Calculated properties

crystal & symmetry & method & S_vib(50 K) [J/(mol K)] & S_vib(100 K) [J/(mol K)] & S_vib(200 K) [J/(mol K)] & S_vib(298 K) [J/(mol K)] & S_vib(600 K) [J/(mol K)] & S_vib(1000 K) [J/(mol K)] & experiment \\
\hline
KAgO & I4/mmm & DFT-r2SCAN & 14.4 & 38.7 & 75.3 & 100.5 & 149.7 & 187.2 & - \\
Rb2PtC4N4 & Imma, no. 74 & DFT-r2SCAN & 62 & 136 & 243 & 321 & 477 & 603 & - \\
W2ZrO8 & Pmn2_1, no. 31 & DFT-r2SCAN & 32 & 85 & 180 & 255 & 415 & 546 & W2ZrO8 (P213): standard entropy 253 J/(mol K) (298 K) \\
La2BaSe4 & Cmcm, no. 63 & r²SCAN+rVV10 & 51.1 & 130.2 & 236.6 & 303.8 & 423.5 & 512.4 & - \\
CuNaO2 & C2/m, no. 12 & DFT-r2SCAN & 4.4 & 19.2 & 52.4 & 80.4 & 140.4 & 189.2 & - \\
Sr3P2S8 & R-3c, no. 167 & r²SCAN+rVV10 & 51 & 139 & 285 & 391 & 602 & 763 & - \\
BiN2F5 & Immm & r²SCAN+rVV10 & 49.6 & 113.6 & 205.6 & 269.6 & 393.6 & 489.6 & - \\
La2ZnO4 & Pnma & DFT-r2SCAN & 16.1 & 53.2 & 123.9 & 179.2 & 289.8 & 376.6 & - \\
TmNiBi & F-43m & DFT-r2SCAN & 15.0 & 45.9 & 90.6 & 119.1 & 170.4 & 208.5 & - \\
BaSrS2 & P4/nmm & r²SCAN+rVV10 & 17.2 & 53.6 & 110.0 & 146.8 & 215.2 & 265.6 & - \\
InMnCuSe3 & Cm, no. 8 & r²SCAN+rVV10 & 38.4 & 94.2 & 178.2 & 234.0 & 336.0 & 411.6 & - \\
CdEuB5O10 & P2_1/c, no. 14 & DFT-r2SCAN & 15 & 53 & 138 & 218 & 423 & 612 & - \\
TiAlYO5 & Pbam, no. 55 & DFT-r2SCAN & 4.0 & 20.8 & 72.0 & 121.6 & 236.8 & 332.8 & - \\
clinopyroxene CoCaSi2O6 & - & r²SCAN+U & 6 & 31 & 96 & 156 & 293 & 411 & - \\
ordered Hf0.5Zr0.5S2 & C2/m, no. 12 & r²SCAN+rVV10 & 9.6 & 27.0 & 61.2 & 87.0 & 136.5 & 174.0 & - \\
Cu8BaP4 & I4/m, no. 87 & DFT-r2SCAN & 55 & 161 & 332 & 447 & 666 & 828 & - \\
CuLi6B4O10 & P-1, no. 2 & DFT-r2SCAN & 13 & 59 & 176 & 290 & 561 & 800 & - \\
ZnSr2O3 & C2/c, no. 15 & DFT-r2SCAN & 12.6 & 45.6 & 109.2 & 157.8 & 253.8 & 328.2 & - \\
NiMg2La & Cmcm, no. 63 & DFT-r2SCAN & 18.8 & 53.6 & 108.4 & 145.2 & 212.8 & 263.2 & - \\
ErNaCs2F6 & Fm-3m, no. 225 & DFT-r2SCAN & 47 & 129 & 255 & 343 & 509 & 635 & - \\
C15 Fe2Zr & Fd-3m, no. 227 & DFT-r2SCAN & 4.2 & 22.2 & 59.1 & 85.8 & 135.9 & 173.7 & - \\
Hf2N2S & P-3m1, no. 164 & DFT-r2SCAN & 8.0 & 30.5 & 75.0 & 110.5 & 186.0 & 247.0 & - \\
ThCaCs2Te4 & P2/m, no. 10 & r²SCAN+rVV10 & 85.6 & 188.8 & 316.0 & 393.6 & 532.0 & 633.6 & - \\
MgGa2Te4 & I-42m & r²SCAN+rVV10 & 50.4 & 119.0 & 218.4 & 283.5 & 402.5 & 491.4 & - \\